Simulation summary

V₅Mo₃ in Cmmm
functional: DFT-r2SCAN
wavelength of the dip in R(λ): 420 nm
reflectance at the dip: 53 %

Pd2AuGa2 in P4/mbm
functional: DFT-r2SCAN
wavelength of the dip in R(λ): 670 nm
reflectance at the dip: 49 %

ScMgRhAu in F4̄3m
functional: DFT-r2SCAN
wavelength of the dip in R(λ): 490 nm
reflectance at the dip: 40 %